DFT results

Calculations on NaLiTe₂ (P3m1) with PBE+D3(BJ)-ATM yield a cell volume of 218.9 Å³, a number of formula units Z of 2 and a volume per atom of 27.36 Å³. With PW91, we obtain for Al2Sc5N7 (I-4m2) a cell volume (28 atoms) of 376.5 Å³. With LDA, we obtain for Mg₂HgZnTe₄ (R3m) a cell volume (hexagonal axes) of 763.2 Å³ and a number of formula units Z of 3. With r2SCAN, we obtain for ZrPt₂Cu (P4/mmm) a cell volume of 62.96 Å³ and a number of formula units Z of 1. Calculations on Ta3MoSi2C2 (P3m1) with HSE06 yield a cell volume of 106.8 Å³ and a number of formula units Z of 1. With r2SCAN, we obtain for barium metaniobate (Cm) a cell volume (18 atoms) of 260.3 Å³. With r2SCAN, we obtain for Y2Co (C2/m) a cell volume of 305.3 Å³ and a number of formula units Z of 4. With PBE+U, we obtain for Ba₃LaFeO₆ (R3̄c) a cell volume (hexagonal axes, 66 atoms) of 1138 Å³ and a volume per atom of 17.25 Å³. With SOGGA11, we obtain for BaCaCuAl (R3m) a cell volume (hexagonal axes) of 465.6 Å³, a number of atoms in the cell of 12 and a volume per atom of 38.80 Å³. Calculations on Fe₄CoPdNi₂ (Amm2) with PBEsol yield a cell volume of 183.4 Å³ and a number of atoms in the cell of 16. Calculations on GeSi₂O₆ (C2/c) with HSE06 yield a cell volume of 535.0 Å³, a number of formula units Z of 4 and a volume per atom of 14.86 Å³. With r2SCAN, we obtain for SrCo₂Al₉ (P6/mmm) a cell volume of 207.2 Å³ and a number of atoms in the cell of 12.